DFT results

## orthorhombic ordered MgTe$_{0.75}$S$_{0.25}$ (Pmm2, no. 25)
r²SCAN and r²SCAN+rVV10 results
remark: signs depend on the cell's orientation
electro-optic coefficient r$_{13}$: -0.88 pm/V
electro-optic coefficient r$_{51}$: -0.76 pm/V
electro-optic coefficient r$_{42}$: 0.64 pm/V
electro-optic coefficient r$_{23}$: 0.47 pm/V
electro-optic coefficient r$_{33}$: -0.12 pm/V

## orthorhombic barium aluminum oxide BaAl$_4$O$_7$ (Pmn2$_1$, no. 31)
DFT-r2SCAN results
remark: signs depend on the cell's orientation
electro-optic coefficient r$_{33}$: 2.57 pm/V
electro-optic coefficient r$_{13}$: 0.76 pm/V
electro-optic coefficient r$_{23}$: 0.38 pm/V
electro-optic coefficient r$_{51}$: 0.32 pm/V
electro-optic coefficient r$_{42}$: -0.32 pm/V